First-principles data

When BaSrCuAs2 (Cmc21) (+4.5% shear strain between [001] and [010]) is calculated with r2SCAN meta-GGA (remark: doubtful: it relaxed to a cell whose proportions differ from the given one's by over 8%), the density of states within about 0.2 eV of the Fermi level is 0.591 states/eV per atom, the energy relative to the unstrained cell is 3.423 meV/atom and the shear stress is 0.828 GPa.
When SrMgPdCu (R3m) is calculated with r2SCAN meta-GGA, the field gradient Vzz (Cu) is 4.31 ×10²¹ V/m², the field gradient's asymmetry (Cu) is 0.00, the quadrupole coupling size (Cu) is 22.9 MHz and the highest NQR line (Cu) is 11.5 MHz.
We ran r2SCAN meta-GGA on orthorhombic SrPt3O6 (#65) and found that its shear modulus is 65.2 GPa, its Young's modulus is 176 GPa, its Poisson ratio is 0.35, its density is 10.3 g/cm³, its hydrostatic bulk modulus is 198 GPa and its universal anisotropy index is 0.90.
We ran r2SCAN meta-GGA on tetragonal La12MgAl3 (#123) and found that its permittivity at 633 nm (ε1) is -16 and its permittivity at 633 nm (ε2) is 28.
When BaSrPdSi3 (Fmmm) is calculated with r2SCAN meta-GGA (remark: metallic, and in good metals electrons carry most of the heat), the bulk over shear modulus is 1.68, the longitudinal sound speed is 5.01 km/s, the transverse sound speed is 2.89 km/s, the mean sound speed is 3.20 km/s, the Debye temperature is 328 K and the minimum lattice thermal conductivity is 0.71 W/(m K).
We ran r2SCANh on NaBi3Ge5O14(SO4) (P1) and found that its calculated least direct gap is 4.53 eV, its density is 5.27 g/cm³ and its energy above competing phases is 107 meV/atom.
When triclinic MgV4O10 (#2) is calculated with r2SCAN+U, the calculated least direct gap is 1.90 eV.
When Li on Sr's site in Sr6ScAl(BO3)6 (R-3) is calculated with r2SCAN with HSE06 band edges (remark: further charges may be stable), the emission width at 300 K (electron capture at charge 0) is 0.80 eV.
We ran r2SCAN meta-GGA on a (021) slab of monoclinic CaVO3 (#12) (2 O termination above O) and found that its outer atoms move out from slab middle (O) is -0.16 Å.
When orthorhombic Ba2Pd4Si3 (#64) is calculated with r2SCAN meta-GGA, the interband ε2 (0.5 eV) is 54, the interband ε2 (0.75 eV) is 34, the interband ε2 (1 eV) is 23, the interband ε2 (1.25 eV) is 22, the interband ε2 (1.5 eV) is 20 and the interband ε2 (2 eV) is 17.
We ran HSE06 hybrid DFT on cubic GdYAgIn (#216) and found that its calculated band gap is 0.00 eV.
When tetragonal Ca2NiIn8 (#123) is calculated with r2SCAN meta-GGA, the elastic constant (C11) is 91.4 GPa, the elastic constant (C12) is 32.4 GPa, the elastic constant (C13) is 33.4 GPa, the elastic constant (C33) is 85.1 GPa, the elastic constant (C44) is 25.6 GPa and the elastic constant (C66) is 30.4 GPa.
When stibivanite (VSb2O5) (#15) (T = 300 K) is calculated with r2SCAN+U, the frequency below which heat is carried (50%) is 44 cm-1 and the frequency below which heat is carried (90%) is 274 cm-1.
We ran r2SCAN+rVV10 on pyrochlore Bi2Ir2O7(100)/cubic ScB12(100) and found that its work of separation is 3.47 J/m², its shortest distance across is 1.25 Å and its contact potential is -0.69 eV.
We ran r2SCAN+U on orthorhombic YMnO2(BO3) (#19) and found that its net magnetic moment is 0.00 μB per atom.
When cubic USb (#221) is calculated with r2SCAN+rVV10, the rms displacement along one axis at 298 K (U) is 0.086 Å and the rms displacement along one axis at 298 K (Sb) is 0.083 Å.